We ran r2SCAN on LiNb3SbBr3Cl4 (P3m1) and found that its high-frequency dielectric constant ε_∞ (r2SCAN) is 8.17.
We ran r²SCAN+SOC on MgLaSn (P63/mmc) and found that its volume is 27.9 Å3/atom.